First-principles data

Calculations on the 119Sn Mössbauer effect in Gd$_3$Sn$_7$ (Cmmm) with r2SCAN yield a mean isomer shift against CaSnO3 or SnO2 of 2.26 mm/s.
Calculations on the 119Sn Mössbauer spectrum of MgSn2Bi (P21/m) with r2SCAN+rVV10 yield a mean isomer shift against CaSnO3 or SnO2 of 2.59 mm/s.
With r2SCAN, we obtain for the 119Sn Mössbauer spectrum of Ti12GaSn3 (Pmmm) a mean isomer shift against CaSnO3 or SnO2 of 1.50 mm/s.
Calculations on the 119Sn Mössbauer effect in Ca$_4$IrSn$_8$ (Pmm2) with r2SCAN yield a mean isomer shift against CaSnO3 or SnO2 of 2.24 mm/s.
With r2SCAN, we obtain for the 119Sn Mössbauer effect in Ba$_2$Ag$_3$Sn$_6$ (P$\bar{6}$2m) a mean isomer shift against CaSnO3 or SnO2 of 2.32 mm/s.
Calculations on the 119Sn Mössbauer spectrum of Sr12Sn4N3 (P4/mmm) with r2SCAN yield a mean isomer shift against CaSnO3 or SnO2 of 1.88 mm/s.
Calculations on the 119Sn Mössbauer effect in AgIn$_3$Sn$_2$Se$_8$ (R3m) with r2SCAN+rVV10 yield a mean isomer shift against CaSnO3 or SnO2 of 2.61 mm/s.
With r2SCAN, we obtain for the 119Sn Mössbauer spectrum of Ba2In4GaSn3 (P-4m2) a mean isomer shift against CaSnO3 or SnO2 of 2.12 mm/s.
With r2SCAN, we obtain for the 119Sn Mössbauer spectrum of Y2Sn (P-62m) a mean isomer shift against CaSnO3 or SnO2 of 1.75 mm/s.
With r2SCAN+rVV10, we obtain for the 119Sn Mössbauer effect in SrPb$_2$Sn$_3$Te$_6$ (C2/m) a mean isomer shift against CaSnO3 or SnO2 of 3.67 mm/s.
Calculations on the 119Sn Mössbauer effect in Ba$_3$Co$_2$Sn$_7$ (Cmmm) with r2SCAN yield a mean isomer shift against CaSnO3 or SnO2 of 2.26 mm/s.
Calculations on the 119Sn Mössbauer effect in Ca$_2$Rh$_4$GaSn$_3$ (P$\bar{4}$m2) with r2SCAN yield a mean isomer shift against CaSnO3 or SnO2 of 1.69 mm/s.
With r2SCAN, we obtain for the 119Sn Mössbauer effect in ZrV$_6$Sn$_4$ (R$\bar{3}$m) a mean isomer shift against CaSnO3 or SnO2 of 1.63 mm/s.
Calculations on the 119Sn Mössbauer effect in Sr$_2$Mg$_3$InSn$_4$ (P$\bar{4}$m2) with r2SCAN yield a mean isomer shift against CaSnO3 or SnO2 of 2.05 mm/s.
With r2SCAN, we obtain for the 119Sn Mössbauer spectrum of Sr2AuSn3 (Cm) a mean isomer shift against CaSnO3 or SnO2 of 2.18 mm/s.